Simulation summary

γ-Sr$_2$GeSe$_4$ (010)/cubic BaSnO$_3$ (110) heterojunction | r²SCAN+rVV10 with HSE06 band edges | valence band offset ΔE$_v$ (positive if lower in BaSnO$_3$) 2.56 eV | conduction band offset ΔE$_c$ (positive if lower in BaSnO$_3$) 2.60 eV
trigonal MgCl$_2$ (0001)/zinc-blende AlSb (110) heterojunction | r²SCAN+rVV10 with HSE06 band edges | valence band offset ΔE$_v$ (positive if lower in AlSb) -3.91 eV | conduction band offset ΔE$_c$ (positive if lower in AlSb) 1.53 eV
cubic InSb (110)/mullite-type Bi$_2$Al$_4$O$_9$ (010) heterojunction | r²SCAN+rVV10 with HSE06 band edges | valence band offset ΔE$_v$ (positive if lower in Bi$_2$Al$_4$O$_9$) 2.44 eV | conduction band offset ΔE$_c$ (positive if lower in Bi$_2$Al$_4$O$_9$) -1.34 eV
P42/mnm MgF2(110) on F-43m TiNiSn(110) | r²SCAN+rVV10 with HSE06 band edges | valence band offset ΔE$_v$ (positive if lower in TiNiSn) -6.34 eV | conduction band offset ΔE$_c$ (positive if lower in TiNiSn) 2.70 eV
Pnma GeS(100) on Fm-3m Li2O(111) | r²SCAN+rVV10 with HSE06 band edges | valence band offset ΔE$_v$ (positive if lower in Li$_2$O) 0.43 eV | conduction band offset ΔE$_c$ (positive if lower in Li$_2$O) -4.55 eV
tetragonal ZrO$_2$ (101)/hexagonal MoS$_2$ (0001) heterojunction | r²SCAN+rVV10 with HSE06 band edges | valence band offset ΔE$_v$ (positive if lower in MoS$_2$) -2.47 eV | conduction band offset ΔE$_c$ (positive if lower in MoS$_2$) 1.78 eV
chalcopyrite CuAlTe$_2$ (110)/cubic CuI (110) heterojunction | r²SCAN+rVV10 with dielectric-dependent hybrid r²SCAN band edges (remark: not checked against measurements) | valence band offset ΔE$_v$ (positive if lower in CuI) 0.60 eV | conduction band offset ΔE$_c$ (positive if lower in CuI) -0.11 eV
Pm-3m SrTiO3(100) on P63mc InN(10-10) | r²SCAN+rVV10 with HSE06 band edges | valence band offset ΔE$_v$ (positive if lower in InN) -0.76 eV | conduction band offset ΔE$_c$ (positive if lower in InN) 1.89 eV